Simulation summary

## Pnma PdSi(111)/P6_3/mmc CuS(0001)
r²SCAN+rVV10 results
work of separation per unit area: 1.50 J/m^2
closest atomic contact across the interface: 2.32 Å
contact potential difference (CPD): 1.09 eV

## Pm-3m TlBr(110)/F-43m TiPtSn(110)
r²SCAN+rVV10 results
work of separation per unit area: 1.09 J/m^2
closest atomic contact across the interface: 2.49 Å
interface dipole barrier: -0.459 eV